DFT results

r2SCAN+rVV10 run on Ag2MnP2S6 [No. 15] finished: energy above hull = 0.0 meV/atom, cohesive energy = 3.67 eV/atom, density = 3.85 g/cm³
HSE run on MgSnN2 [I-42d], Mg vacancy finished: transition level above valence band (+3/+2) = 0.25 eV, transition level below conduction band (+3/+2) = 1.93 eV, transition level above valence band (-1/-2) = 1.71 eV, transition level below conduction band (-1/-2) = 0.47 eV